[LDA] PtPd4Ni4 (space group I4/mmm), neutral Ni vacancy, 27-atom cell, from the pure elements (remark: doubtful: it includes the strain energy of another functional's geometry): E_form = 1.72 eV